Calculated properties

At the r2SCAN meta-GGA level, Ni₁₇Pu₂ in P6₃/mmc, hexagonal shows a mean Bader charge (Pu) of 1.40 e and a mean Bader charge (Ni) of -0.16 e.